DFT results

Task: estimate the r²SCAN result for monoclinic Mg3Ni2Si4 (C2/m, No. 12).
Answer: spectral reflectance R(λ) at 450 nm 54 %, spectral reflectance R(λ) at 550 nm 48 %, spectral reflectance R(λ) at 633 nm 49 % and spectral reflectance R(λ) at 650 nm 49 %

Q: What does r²SCAN give for Ba2YPdO6 (Fm-3m)?
A: The spectral reflectance R(λ) at 450 nm is 24 %, the spectral reflectance R(λ) at 550 nm is 17 %, the spectral reflectance R(λ) at 633 nm is 14 % and the spectral reflectance R(λ) at 650 nm is 14 %.